Calculations on Ac3S4 (I-43d) with r²SCAN+rVV10 yield a magnetic moment of 0.00 μB per formula unit.
With r²SCAN+U, we obtain for Ni5O6 (C2/m) a magnetic moment of 4.00 μB per formula unit.
Calculations on Cs3(CN)2Cl (P-3m1) with r²SCAN yield a magnetic moment of 0.00 μB per formula unit.
Calculations on Zr3Co (Pnma) with PBEsol yield a magnetic moment of 0.00 μB per formula unit.
Calculations on BaHg2Bi (Pnma) with r²SCAN yield a magnetic moment of 0.00 μB per formula unit.
Calculations on MnGeP2 (I-42d) with r²SCAN (remark: in its own antiferromagnetic order) yield a magnetic moment of 0.00 μB per formula unit.
With LDA, we obtain for CoNi5Cu4 (P4/mmm) (remark: another spin order may be lower) a magnetic moment of 2.89 μB per formula unit.
With HSE06, we obtain for Y3FeAl5 (P-62m) (remark: not the ground state) a magnetic moment of 2.82 μB per formula unit.
Calculations on Ti3InO6 (R3) with PBE+rVV10L (remark: another spin order may be lower) yield a magnetic moment of 3.01 μB per formula unit.
With r²SCAN, we obtain for Y4PuSe5 (Immm) a magnetic moment of 0.00 μB per formula unit.
With HSE06, we obtain for Mn3Pt (Pm-3m) a magnetic moment of 11.77 μB per formula unit.
With r²SCAN, we obtain for Sr3LaNb3O12 (R3) a magnetic moment of 0.00 μB per formula unit.
With HSE06, we obtain for EuCdGeSe4 (Ama2) (remark: in its own antiferromagnetic order) a magnetic moment of 0.00 μB per formula unit.
Calculations on CdFeO2 (P4/mmm) with LAK (remark: another spin order may be lower) yield a magnetic moment of 3.8 μB per formula unit.
With r²SCAN, we obtain for Sr2CoNi2F10 (C2/m) a magnetic moment of 0.00 μB per formula unit.
With r²SCAN+rVV10, we obtain for BaAg2GeS4 (I-42m) a magnetic moment of 0.00 μB per formula unit.
With PBEsol, we obtain for LiMn3Fe2O8 (R3m) (remark: another spin order may be lower) a magnetic moment of 12.00 μB per formula unit.
With r²SCAN, we obtain for G-phase Mn6Ni16Ge7 a magnetic moment of 0.00 μB per formula unit.
Calculations on SiAsSe3 (R-3) with r²SCAN+rVV10 yield a magnetic moment of 0.00 μB per formula unit.
Calculations on Ca4Sc3N5 (P-3m1) with r²SCAN yield a magnetic moment of 0.00 μB per formula unit.
Calculations on V2MnFeRu4 (I4/mmm) with r²SCAN (remark: another spin order may be lower) yield a magnetic moment of 7.97 μB per formula unit.
With PBEsol, we obtain for Sr2FeWSe6 (Fm-3m) (remark: another spin order may be lower) a magnetic moment of 3.85 μB per formula unit.
With MS2, we obtain for CoAgCuPd (P3m1) (remark: another spin order may be lower) a magnetic moment of 2.08 μB per formula unit.
With r²SCAN, we obtain for CaTe (F-43m) a magnetic moment of 0.00 μB per formula unit.